Calculated properties

| crystal | symmetry | theory | result |
|---|---|---|---|
| AuMgCa | I4/mmm, No. 139 | r²SCAN | Ca-3d N(EF) per eV per Ca atom 0.46; Au-5d N(EF) per eV per Au atom 0.033 |
| In7Sb | Fm-3m, No. 225 | r²SCAN | In-5s N(EF) per eV per In atom 0.14; In-5p N(EF) per eV per In atom 0.25; Sb-5s N(EF) per eV per Sb atom 0.044; Sb-5p N(EF) per eV per Sb atom 0.46 |
| Ga3Cu5 | Cmcm, No. 63 | r²SCAN | Cu-3d N(EF) per eV per Cu atom 0.064; Ga-4s N(EF) per eV per Ga atom 0.073; Ga-4p N(EF) per eV per Ga atom 0.24 |
| RuMn5Ti6 | Immm, No. 71 | r²SCAN | Ti-3d N(EF) per eV per Ti atom 0.54; Mn-3d N(EF) per eV per Mn atom 0.89; Ru-4d N(EF) per eV per Ru atom 0.21 |
| RuLaAsO | P4/nmm, No. 129 | r²SCAN | La-5d N(EF) per eV per La atom 0.059; La-4f N(EF) per eV per La atom 0.013; Ru-4d N(EF) per eV per Ru atom 0.62; As-4s N(EF) per eV per As atom 0.003; As-4p N(EF) per eV per As atom 0.12; O-2p N(EF) per eV per O atom 0.011 |
| NiIrZnIn | F-43m | r²SCAN | Ni-3d N(EF) per eV per Ni atom 0.63; Ir-5d N(EF) per eV per Ir atom 0.49; Zn-3d N(EF) per eV per Zn atom 0.010; In-5s N(EF) per eV per In atom 0.038; In-5p N(EF) per eV per In atom 0.26 |
| Ho6RhBi2 | P-62m | r2SCAN+rVV10 | Ho-5d N(EF) per eV per Ho atom 0.57; Rh-4d N(EF) per eV per Rh atom 0.18; Bi-6s N(EF) per eV per Bi atom 0.011; Bi-6p N(EF) per eV per Bi atom 0.072 |
| CaFeAl9 | P63/mmc | r²SCAN | Ca-3d N(EF) per eV per Ca atom 0.14; Fe-3d N(EF) per eV per Fe atom 0.45; Al-3p N(EF) per eV per Al atom 0.23 |
| Mg13Sc3 | Amm2, No. 38 | r²SCAN | Sc-3d N(EF) per eV per Sc atom 1.88 |
| CuNi4 | Immm, No. 71 | r²SCAN | Ni-3d N(EF) per eV per Ni atom 1.05; Cu-3d N(EF) per eV per Cu atom 0.27 |
| InCu5Th | Pnma, No. 62 | r²SCAN | Th-6d N(EF) per eV per Th atom 0.63; Th-5f N(EF) per eV per Th atom 0.25; Cu-3d N(EF) per eV per Cu atom 0.090; In-5s N(EF) per eV per In atom 0.025; In-5p N(EF) per eV per In atom 0.54 |
| Pt2Ca2Ge3 | Cmcm, No. 63 | r²SCAN | Ca-3d N(EF) per eV per Ca atom 0.22; Pt-5d N(EF) per eV per Pt atom 0.22; Ge-4s N(EF) per eV per Ge atom 0.018; Ge-4p N(EF) per eV per Ge atom 0.27 |